Simulation summary

## Y2IrAuC (P4/mmm, #123)
DFT (r2SCAN) results
shear modulus: 62.6 GPa
Young's modulus: 162 GPa
Poisson ratio: 0.29
density: 10 g/cm³
hydrostatic bulk modulus: 123 GPa
universal anisotropy index: 1.9

## ScNiBe2 (R-3m)
DFT (r2SCAN) results
shear modulus: 61 GPa
Young's modulus: 157 GPa